First-principles data

crystal	symmetry	functional	result
SrPd5	P6/mmm	r²SCAN	resistivity at 300 K (a) 23 μΩ cm; resistivity at 300 K (c) 17 μΩ cm
molybdenum monophosphide	I4_1md	r²SCAN	resistivity at 300 K (a) 30 μΩ cm; resistivity at 300 K (c) 24 μΩ cm
Hf6CoBi2	P-62m	r²SCAN	resistivity at 300 K (a) 190 μΩ cm; resistivity at 300 K (c) 37 μΩ cm
BaSr2Al2Sn2	Immm	r²SCAN	resistivity at 300 K (a) 47 μΩ cm; resistivity at 300 K (b) 72 μΩ cm; resistivity at 300 K (c) 610 μΩ cm
YRhGe	Pnma	r²SCAN	resistivity at 300 K (a) 76 μΩ cm; resistivity at 300 K (b) 36 μΩ cm; resistivity at 300 K (c) 52 μΩ cm
PrPd2As2	I4/mmm	r²SCAN	resistivity at 300 K (a) 41 μΩ cm; resistivity at 300 K (c) 24 μΩ cm